Calculations on K2La2US6 in C2/m with r²SCAN+rVV10 yield a volume per atom of 30.4 Å3/atom.